First-principles data

We ran DD-RSH-CAM on the Zn self-interstitial in hexagonal SZn (remark: further charges may be stable) and found that its photoluminescence linewidth at 300 K for recombination of a valence-band hole with the defect in charge state +1 is 0.49 eV. When the Al self-interstitial in B1 AlN is calculated with r²SCAN with HSE06 band edges (remark: further charges may be stable), the photoluminescence linewidth at 300 K for recombination of a valence-band hole with the defect in charge state +2 is 0.81 eV. We ran DFT-HSE06 on a substitutional Dy impurity at the Sn site in O8Sn3Ti in #71 (site 2b, x/a = 0, y/b = 0.5, z/c = 0.5) (remark: further charges may be stable) and found that its emission FWHM at 300 K for electron capture in charge state 0 is 0.72 eV. We ran r²SCAN with HSE06 band edges on Sr on Hf's site in monoclinic HfO2 in P21/c (remark: further charges may be stable) and found that its emission FWHM at 300 K for electron capture in charge state -1 is 0.75 eV. When a Sn antisite on the Zn site in As4SiSnZn2 in #82 (Wyckoff site 2a, x = 0, y = 0, z = 0) is calculated with r²SCAN with HSE06 band edges, the photoluminescence linewidth at 300 K for recombination of a valence-band hole with the defect in charge state +1 is 0.24 eV. We ran DD-RSH-CAM on the Na interstitial in cubic O3Sc2 in #206 (remark: further charges may be stable) and found that its photoluminescence linewidth at 300 K for recombination of a valence-band hole with the defect in charge state 0 is 0.71 eV. When a substitutional Sb impurity at the Ge site in BaCu2GeS4 in #152 is calculated with r²SCAN with HSE06 band edges, the emission FWHM at 300 K for electron capture in charge state +1 is 0.35 eV.